{"compound": "Hf2Rh3In", "space_group": "P4/mmm", "method": "r²SCAN", "Bader partial charge averaged over Hf sites [e]": 1.71, "Bader partial charge averaged over Rh sites [e]": -1.29, "Bader partial charge averaged over In sites [e]": 0.46}
{"compound": "Mo₂NbTe₆", "space_group": "#12", "method": "r2SCAN+rVV10", "Bader partial charge averaged over Nb sites [e]": 1.27, "Bader partial charge averaged over Mo sites [e]": 0.68, "Bader partial charge averaged over Te sites [e]": -0.44}
{"compound": "AlMnYO₅", "space_group": "#55", "method": "r2SCAN+U", "Bader partial charge averaged over Y sites [e]": 2.27, "Bader partial charge averaged over Mn sites [e]": 2.02, "Bader partial charge averaged over Al sites [e]": 2.58, "Bader partial charge averaged over O sites [e]": -1.37}
{"compound": "ScSrAs", "space_group": "#139", "method": "r2SCAN+rVV10", "Bader partial charge averaged over Sr sites [e]": 1.28, "Bader partial charge averaged over Sc sites [e]": 0.84, "Bader partial charge averaged over As sites [e]": -2.12}
{"compound": "DyAsTe", "space_group": "#62", "method": "r²SCAN", "Bader partial charge averaged over Dy sites [e]": 1.71, "Bader partial charge averaged over As sites [e]": -0.64, "Bader partial charge averaged over Te sites [e]": -1.07}
{"compound": "Hg₃Cs₄Cl₁₀", "space_group": "#139", "method": "r2SCAN+rVV10", "Bader partial charge averaged over Cs sites [e]": 0.88, "Bader partial charge averaged over Hg sites [e]": 0.95, "Bader partial charge averaged over Cl sites [e]": -0.64}
{"compound": "AlPt₂Mg₄Ge", "space_group": "#187", "method": "r²SCAN", "Bader partial charge averaged over Mg sites [e]": 1.55, "Bader partial charge averaged over Pt sites [e]": -3.70, "Bader partial charge averaged over Al sites [e]": 1.51, "Bader partial charge averaged over Ge sites [e]": -0.32}
{"compound": "PaBa₂N₃", "space_group": "#12", "method": "r²SCAN", "Bader partial charge averaged over Ba sites [e]": 1.34, "Bader partial charge averaged over Pa sites [e]": 2.48, "Bader partial charge averaged over N sites [e]": -1.72}